First-principles data

Crystal  Symmetry  System  Method  Remark  Result
VMnRuRh  F-43m  -  r²SCAN  -  Re ε_r at 633 nm wavelength -0.21; imaginary relative permittivity (2nk) at 633 nm 46
FrHBrCl  Pm  -  r2SCAN+rVV10  -  n-type DOS effective mass 0.43 m₀; electron effective density of states (Nc) at 300 K 7.1e+18 cm^-3; energy difference between the first and second conduction bands 0.87 eV; hole eff. mass 2.7 m₀; hole density-of-states effective mass 14 m₀; N_v at 300 K 1.3e+21 cm^-3
Ti3O3N2  Cmcm  -  HSE06  -  ε_inf 6.79; refr. index 2.61; double refraction 0.369; sub-gap reflectivity R 0.198; α_el 14.4 Å³ per formula unit
sulvanite Cu3NbTe4  P-43m  -  Boltzmann equation in r2SCAN  -  relative coherence contribution to the lattice thermal conductivity at 300 K (BTE, r2SCAN) 0.97 %; ratio of largest to smallest principal lattice thermal conductivity at 300 K from the phonon Boltzmann equation at the r²SCAN level 1.00; lattice thermal conductivity along the least conductive direction at 300 K (BTE, r2SCAN) 5.01 W m⁻¹ K⁻¹; r2SCAN BTE mode-averaged phonon linewidth normalized by frequency at 300 K 1.07 %; directionally averaged lattice contribution to the thermal conductivity at 300 K (DFT, r2SCAN) 5.01 W m⁻¹ K⁻¹
UHTeI  R3m  -  r2SCAN+rVV10  -  principal component of the electric field gradient at the iodine site 3.93 ×10²¹ V/m²; I quadrupolar asymmetry parameter η_Q 0.00; magnitude of e²qQ/h at the I site 65.4 MHz; highest nuclear quadrupole resonance frequency of iodine 19.6 MHz
LaCu2Ag  R-3m  -  r²SCAN  -  average volume of lanthanum atoms by Bader partitioning 23.6 Å³; average volume of copper atoms by Bader partitioning 17.8 Å³; average volume of silver atoms by Bader partitioning 21.7 Å³
PbTiO3/CaSn0.5Ge0.5O3 on NaSbO3(001)  -  -  a dielectric-dependent hybrid + spin-orbit coupling  this method failed a lab check: barrier for electrons  conduction band offset (CaSn0.5Ge0.5O3 relative to PbTiO3) 0.757 eV
interface of In0.625Ga0.375As with In0.5Al0.5As, coherently strained to (001)-oriented InP  -  -  HSE06 + spin-orbit coupling  -  conduction band offset (In0.5Al0.5As relative to In0.625Ga0.375As) 0.595 eV; valence band offset (In0.625Ga0.375As relative to In0.5Al0.5As) 0.298 eV; calculated band gap E_g of In0.625Ga0.375As 0.536 eV; calculated band gap E_g of In0.5Al0.5As 1.429 eV
ordered Hg0.25Zn0.75Se0.5Te0.5  R3m  uniaxially strained by +1% along [1-100]  PBEsol  -  softest optical mode frequency at q = 0 (negative if unstable) 19.86 1/cm
LaMnAs2  I4/mmm  -  r²SCAN  -  plasma frequency 2.98 eV; v_F,rms 3.18 ×10⁵ m/s; bulk resistivity × electron mean free path 26.3 ×10⁻¹⁶ Ω m²; minimum unscreened plasma frequency 1.06 eV; plasma frequency along the direction where it is highest 3.58 eV; ρ_0λ along the best axis 19.9 ×10⁻¹⁶ Ω m²
Ba2Co(BO3)2  C2/m  -  r2SCAN+U  -  mean Bader charge on barium atoms 1.63 e; mean Bader charge on cobalt atoms 1.38 e; mean Bader charge on boron atoms 2.39 e; mean Bader charge on oxygen atoms -1.57 e
(0001)-oriented PbGeTeO6 surface  P312  -  r2SCAN+rVV10  -  surface ionization potential (IP) 5.7 eV
Ba2ZnSi2SO6  P1  dopants on mutually distant sites  PBEsol  -  pair association energy (negative favors association) 0.465 eV
Sr2PtZn4Ge3  P-4m2  -  r²SCAN  -  ħω_p (intraband, unscreened) 3.98 eV; minimum principal-axis bare plasma energy ħω_p,min 2.61 eV; lowest-energy plasmon 13.11 eV; solar absorptance of an opaque sample 45 %; visible light transmittance of a 10 nm film 24 %; hyperbolic window width 0.00 eV
TlNiCo3O8  C2/m  -  r2SCAN+U  -  unsigned on-site spin magnetic moment (Ni, w/ SOC) 1.08 Bohr magnetons
Ba2SnTaO6  I4/m  -  r²SCAN  -  density of states at the Fermi level with spin-orbit coupling 0.21 per eV per atom
C18H28N4O2S2Si  P-1  -  r2SCAN+rVV10  -  bulk modulus divided by modulus of rigidity 2.01; speed of longitudinal sound waves 3.74 km/s; transverse wave speed c_T 2.04 km/s; average elastic wave velocity v_m 2.28 km/s; Debye temperature (Θ_D) 323 K; theoretical minimum κ_L 0.98 W m⁻¹ K⁻¹
BiB2O4F  P32  600 K  r²SCAN  -  median MFP of heat-carrying phonons 10 nm; median velocity of the phonons responsible for heat conduction 2.5 km/s; κ-weighted median phonon relaxation time 4.0 ps
Mn4Co3  I4/mmm  -  r²SCAN  -  highest magnetic moment on any atom 3.28 Bohr magnetons; magnetic polarization J 0.00 T; absolute spin polarisation at the Fermi level 0.00 %; energy of the lowest non-ferromagnetic order relative to the ferromagnetic state -80 meV per magnetic atom
LuCo3CuC  P6/mmm  uniaxially strained by -0.8% along [0001]  TASK  -  density of states within about 0.4 eV of the Fermi energy 0.864 states/eV per atom
La2MnPd3Sb4  P-4m2  -  r²SCAN  -  logarithmic volume derivative of the magnetic moment 0.40; B 91.4 GPa
CrMnGaN  P-3m1  -  HSE06  -  calculated E_gap 0.0 eV
LaCo2Ga2B  P4/mmm  sheared by +1.12% between the [100] and [001] axes  r²SCAN  -  softest optical mode frequency at q = 0 (negative if unstable) 112.6 1/cm
BaMnAlF7  C2/c  -  r2SCAN+U  -  elastic stiffness C44 27.8 GPa; elastic stiffness C55 29.2 GPa; elastic stiffness C66 29.2 GPa; elastic stiffness C15 -8.8 GPa; elastic stiffness C25 -2.9 GPa; elastic stiffness C35 4.5 GPa